DFT results

a calculation of masses (PBEsol's bands fitted to HSE06's, without spin-orbit coupling) predicts that orthorhombic radium sulfide (space group Cmcm) has a complexity factor of the electrons in HSE06 of 1.1, a density-of-states mass of the electrons in HSE06 of 0.51 mₑ, an electron mass in HSE06, in the lightest direction of 0.33 mₑ, an electron mass in HSE06, in the heaviest direction of 0.90 mₑ, a least vertical distance from the electrons' band to the next, near its edge, in HSE06 of 0.44 eV and an assured complexity factor of the electrons in HSE06 of 1.1.